First-principles data

B3Mn5 (I4/mcm, No. 140) / r2SCAN meta-GGA / max. phonon frequency 747 cm⁻¹ / ⟨ω_ph⟩ 368 cm⁻¹ / first-moment Debye temperature 706 K / width of the largest phonon bandgap 85 cm⁻¹ / zero-point energy correction 68.4 meV/atom / constant-volume specific heat capacity at 298 K 0.495 kJ/(kg K)
ZnPtF5 (C2/c) / r2SCAN meta-GGA / electron density-of-states effective mass 9.0 m_e / effective density of states at the conduction band edge at room temperature 6.8e+20 per cm³ / energy difference from the first conduction band to the next with the same spin 0.52 eV / valence-band hole effective mass 0.69 m_e / m*_DOS,h 7.9 m_e / effective valence band density of states (300 K) 5.6e+20 per cm³
AgBaNb6O9 (Pmm2, No. 25), dopant pair: middle / r2SCAN+D3(BJ) / average DOS within approximately ±0.4 eV of the Fermi level 0.261 states/eV per atom / E_int of the pair (< 0 for attraction) -0.195 eV
Ga2O9P2Rb2 (P-1, No. 2) / r2SCAN meta-GGA / atomic volume 16 A^3/atom
rhombohedral CuO2Sc, -0.8% axial strain in the [1-100] direction / r2SCAN+D3(BJ)-ATM (remark: without LO-TO splitting) / highest phonon wavenumber at q = 0 (without LO–TO splitting) 708 cm⁻¹
amorphous Ge30Sb16As8Te46 / r2SCAN+rVV10 (remark: a learned potential made the glass) / density 5.588 g/cm3 / modulus of elasticity in tension 25.508 GPa / ⟨CN⟩ 2.883 / mean bond length ⟨d⟩ 2.727 angstrom / formation energy relative to the pure elements 0.058 eV per atom
Al3Ga2Sb2As3 (Cm), +0.5% biaxial strain in the (001) plane / HSE06 hybrid DFT / atomic volume 25 A^3/atom
C14H24N2NiO15P4 (C2/c, No. 15) / rVV10 / shortest O–neighbor distance in the first coordination shell 0.997 angstrom
yavapaiite-type BaGeO8P2, conduction electrons / r2SCAN + SOC / Seebeck coefficient α for a doping density of 1e+18/cm³ at room temperature -438 uV/K / Seebeck coefficient α for a doping density of 1e+19/cm³ at room temperature -246 uV/K / Seebeck coefficient α for a doping density of 1e+20/cm³ at room temperature -92 uV/K / Seebeck coefficient α for a doping density of 1e+21/cm³ at room temperature -54 uV/K
Au3Rb2Tl (Pmma, No. 51) / r2SCAN + SOC (remark: The undoped crystal's own electrons and holes change the coefficient by 10 μV/K or more up to 10²⁰ per cm³ at 300 K, up to 10²⁰ at 600 K and up to 10²¹ at 900 K, and the second set's often at heavier doping and lower temperature too. Those values, of which some even have their sign reversed, hang on the overlap, and on giving electrons and holes the same relaxation time. r2SCAN can close a real gap. HSE06 gives these bands no gap) / S (undoped, 300 K) 0 uV/K / S (undoped, 600 K) -6 uV/K / S (undoped, 900 K) -14 uV/K
As2BaCuMg (I-4m2, No. 119) / r2SCAN meta-GGA / atomic volume 23 A^3/atom
rock salt LuN, r²SCAN-relaxed geometry / HSE06 hybrid DFT / computed band gap 0.8 eV [experiment: band gap 1.55 eV (rock-salt)]